Computed values

At the DFT (r2SCAN) level, Co2HfIn (Fm-3m) shows a volume of the unit cell of 239.8 Å³ and a number of atoms in the cell of 16. According to vdW-DF-cx, ScZrNi2 (Amm2) has a volume of the unit cell (8 atoms) of 128.5 Å³ and a volume per atom of 16.07 Å³. At the r2SCAN+rVV10+SOC level, Ag2Al2SSe3 (C2) shows a volume of the unit cell of 371.5 Å³, a number of formula units Z of 2 and a volume per atom of 23.22 Å³. At the B3LYP level, orthorhombic GeS2 (Fdd2) (remark: it relaxed far from the starting structure) shows a volume of the unit cell (72 atoms) of 2223 Å³. According to HSE06+D3, half-Heusler PtSbSc has a volume of the unit cell (Z = 4) of 242.9 Å³. At the DFT-PBEsol level, O4TaW (Pmmm) shows a volume of the unit cell (12 atoms) of 136.3 Å³. At the RPBE level, ilmenite (FeO3Ti) shows a volume of the unit cell (hexagonal axes) of 326.7 Å³ and a number of atoms in the cell of 30. At the DFT (LDA) level, ScAlN2 (R-3m) shows a volume of the unit cell (hexagonal axes) of 113.9 Å³ and a number of atoms in the cell of 12. According to DFT (r2SCAN), Co6MoTi (P-6m2) has a volume of the unit cell of 89.15 Å³ and a number of atoms in the cell of 8. According to DFT (r2SCAN), Pd4Cu3Al2 (P-3m1) has a volume of the unit cell (9 atoms) of 120.2 Å³ and a volume per atom of 13.36 Å³. According to DFT (r2SCAN), AlC2Nb2Sc (P63/mmc) has a volume of the unit cell (12 atoms) of 167.8 Å³. According to PET-OMAD-S (machine-learned potential), HfSiSe (P4/nmm) has a volume of the unit cell of 105.6 Å³ and a number of formula units Z of 2. According to DFT-PBEsol, Cs3HO4Te (P-43m) has a volume of the unit cell of 237.0 Å³ and a number of atoms in the cell of 9. According to r2SCAN+rVV10, CNRbS (R3m) has a volume of the unit cell (hexagonal axes, Z = 3) of 282.5 Å³ and a volume per atom of 23.54 Å³. At the DFT-PBEsol level, Rb2NaAsCl6 (Fm-3m) shows a volume of the unit cell (40 atoms) of 1101 Å³. According to r2SCAN+rVV10, ordered ZrBr1.5Cl0.5 (Pmn21) has a volume of the unit cell of 301.7 Å³ and a number of atoms in the cell of 12.